crystal & symmetry & functional & remark & polycrystalline shear wave velocity [km s⁻¹] & Debye temperature from elastic constants [K] & experimental value \\
\hline
Ga2O3 & R3m & GGA-PBEsol & - & 3.563 & 547.1 & Ga2O3 (C2/m): Debye temperature = 738 K \\
AlSnSeS & No. 46 & MACE-MPA-0 (machine-learned potential) & - & 2.166 & 244.6 & - \\
Ta4As5P3 & No. 1 & MACE-MPA-0 (machine-learned potential) & - & 2.908 & 372.5 & - \\
PbMg2ZnSeTe3 & No. 38 & HSE06 & - & 1.858 & 205.8 & - \\
Hf2ZrIr6Pt3 & C2/m & SevenNet-0 (machine-learned potential) & - & 1.696 & 227.2 & - \\
Fe6NiPtN2 & No. 225 & r²SCAN & - & 2.623 & 394.1 & - \\
Cd2PbGeP4 & No. 82 & PET-MAD-S 1.6+D3(BJ) (machine-learned potential) & - & 2.308 & 265.5 & - \\
As2SSe2 & No. 71 & GGA-PBEsol & - & 2.365 & 282.1 & - \\
TiFePd2 & I4/mmm & HSEsol & - & 2.919 & 402.1 & - \\
InSiCN & No. 156 & LDA & - & 4.267 & 612.9 & - \\
MgMnBi2S4Br2 & No. 12 & GGA-PBEsol & not the ground state & 2.121 & 247.7 & - \\
Zn3CdSSe2Te & No. 1 & PET-OMat-S (machine-learned potential) & - & 2.127 & 240.2 & - \\
Ga2Al2N3P & No. 35 & GGA-PBEsol & - & 4.405 & 621.0 & - \\
Mg5PdIn2 & No. 139 & PET-OMAD-S (machine-learned potential) & - & 2.264 & 278.0 & - \\